Simulation summary

orthorhombic Ba₃P₄ (Fdd2) by r²SCAN+rVV10 → shear modulus 21.4 GPa, Young's modulus 54.5 GPa, Poisson ratio 0.27, density 4.26 g/cm³, hydrostatic bulk modulus 39.5 GPa, universal anisotropy index 0.24
orthorhombic VUN₂ (Pnma) by r2SCAN meta-GGA → states at Fermi level with spin-orbit coupling 0.40 per eV per atom
monoclinic ErKCl₄ (C2/c) by r²SCAN+rVV10 (remark: 4f levels left out) → energy above hull 54 meV/atom, density 3.03 g/cm³
trigonal AlGe₂Si₂As (101̄0) (P3m1) by r2SCAN meta-GGA (remark: may be polar) → surface energy 1.31 J/m²
NbRhPdCu (I-4m2) by r2SCAN meta-GGA → volume 14.4 Å³ per atom
monoclinic PuSr₂K₃O₆ (C2/m) by r²SCAN+U → volume 17.5 Å³ per atom
Ca3Pd (Pnma) by r2SCAN meta-GGA → resistivity at 300 K (a) 24 μΩ cm, resistivity at 300 K (b) 35 μΩ cm, resistivity at 300 K (c) 23 μΩ cm
tetragonal Cr₄LaC₄ (I4/m) by r2SCAN meta-GGA → elastic constant (C11) 256 GPa, elastic constant (C12) 110 GPa, elastic constant (C13) 145 GPa, elastic constant (C33) 290 GPa, elastic constant (C44) 124 GPa, elastic constant (C66) 103 GPa
tetragonal ZnCdMg₁₄O₁₆ (P4/mmm) by r2SCAN meta-GGA → energy above hull 37 meV/atom, cohesive energy 4.99 eV/atom, density 4.17 g/cm³
monoclinic TaPaO₅ (C2/c) by r²SCAN with independent particles and HSE06's gap, where absorption reaches 1 per μm (remark: 0.34 eV above the gap) → photon energy at which absorption reaches 1 per μm 4.77 eV
tetragonal IrLa₃S₂ (I4/mmm) by r²SCAN+rVV10 → elastic constant (C11) 110 GPa, elastic constant (C12) 65.4 GPa, elastic constant (C13) 48.6 GPa, elastic constant (C33) 180 GPa, elastic constant (C44) 31.6 GPa, elastic constant (C66) 56.7 GPa
tetragonal Zn₄S₂SeTe (I4̄2m) by Stillinger-Weber (force field) → shear modulus (Hill average) 34.77 GPa, Young's modulus (Hill average) 91.33 GPa, elastic constant C11 118.0 GPa, elastic constant C12 63.87 GPa, elastic constant C13 63.69 GPa, elastic constant C33 114.9 GPa
cubic MgGd₃O (Pm3̄m) by r2SCAN meta-GGA → cohesive energy 4.57 eV/atom, density 7.27 g/cm³
tetragonal Al₈Fe₄Tb (I4/mmm) by r2SCAN meta-GGA → bulk modulus 119 GPa
BaAg2GeSeS3 (P1) by r²SCAN+rVV10 and r²SCAN (remark: signs depend on the cell's orientation) → piezoelectric strain coefficient (d21) 2.5 pC/N, piezoelectric strain coefficient (d22) -3.1 pC/N, piezoelectric strain coefficient (d23) 0.1 pC/N, piezoelectric strain coefficient (d24) 2.6 pC/N, piezoelectric strain coefficient (d25) 1.7 pC/N, piezoelectric strain coefficient (d26) 1.7 pC/N
Li2PdF6 (P42/mnm) by r2SCAN meta-GGA → calculated band gap 2.49 eV
orthorhombic Pb₃Sr₅F (Fmmm), neutral F self-interstitial, 36-atom cell by r²SCAN+SOC → density of states within about 0.4 eV of the Fermi level 0.500 states/eV per atom
monoclinic InZnAgTe₃ (010) (Cm), outermost layer InZnAgTe3, subsurface InZnAgTe3, from the bulk band edges by HSE06 hybrid DFT → surface electron affinity 4.19 eV
hexagonal Ga₃AuSc₃Ge₂ (P6̄2m) by DFT-LDA → density of states within about 0.2 eV of the Fermi level 0.538 states/eV per atom
monoclinic Sn₂AuIrLa (P2₁/m) by r2SCAN meta-GGA → formation energy -0.72 eV per atom
B2 IrAl (Pm-3m), Sn substituting for Ir, 1 in 16 by DFT-LDA → density of states within about 0.4 eV of the Fermi level 0.387 states/eV per atom
Pd3In2Sb (Cmcm) by r2SCAN meta-GGA → field gradient Vzz (In) -6.78 ×10²¹ V/m², field gradient's asymmetry (In) 0.95, quadrupole coupling size (In) 127 MHz, highest NQR line (In) 19.5 MHz, field gradient Vzz (Sb) -4.21 ×10²¹ V/m², field gradient's asymmetry (Sb) 0.51
LiNbO3-type TiZnO₃ (R3c) by r2SCAN meta-GGA → lowest optical phonon at the zone centre (negative if imaginary) 127.2 cm⁻¹, mean electronic relative permittivity 5.519, long-wavelength refractive index (mean over directions) 2.349, birefringence (extraordinary less ordinary index) -0.145
BaSr2Te3 (Immm) by r²SCAN+rVV10 → energy above hull 12 meV/atom, cohesive energy 4.32 eV/atom, density 4.92 g/cm³, formation energy with spin-orbit coupling -2.045 eV/atom
ZnSiAsP (I212121) by r2SCAN meta-GGA → largest longitudinal e 0.08 C/m², largest longitudinal d 0.6 pC/N, largest shear d 1.8 pC/N, size of hydrostatic d 0.0 pC/N, largest longitudinal g 5.4 mV m/N, largest thickness coupling k2 0.0 %
orthorhombic SrNa₂Cl₄ (Cmcm) by r²SCAN+rVV10 → gap slope with pressure -22.2 meV/GPa, calculated gap slope with log volume 0.63 eV, hydrostatic bulk modulus 28.6 GPa
rhombohedral Pb₂Ni₃S₂ (R3̄m) by r2SCAN meta-GGA → states at Fermi level with spin-orbit coupling 0.49 per eV per atom
tetragonal In₄Mg₅ (I4/mmm) by r2SCAN meta-GGA → shear modulus 14.7 GPa, Young's modulus 39.9 GPa, Poisson ratio 0.35, density 4.64 g/cm³, hydrostatic bulk modulus 45.7 GPa, universal anisotropy index 0.36
rhombohedral AlInPAs (R3m), +0.5% biaxial strain in the (0001) plane by DFT (PBEsol) → lowest optical phonon at the zone centre (negative if imaginary) 60.29 cm⁻¹, mean lattice thermal conductivity at 300 K 31.24 W/(m K), lattice thermal conductivity across the c axis at 300 K 33.68 W/(m K), lattice thermal conductivity along the c axis at 300 K 26.36 W/(m K), mean lattice thermal conductivity at 300 K with a single isotope of each element 31.33 W/(m K)
trigonal SnKCsF₆ (P312) by r2SCAN meta-GGA → electron mass (in the ab plane) 0.71 m_e, electron mass (along c) 0.72 m_e
monoclinic Mo₂MgCuN₃ (Pm) by r2SCAN meta-GGA → formation energy -0.71 eV per atom
a-Hf0.57Si0.27Al0.11Zr0.05Ox by r2SCAN meta-GGA (remark: a learned potential made the glass) → static dielectric constant 11.774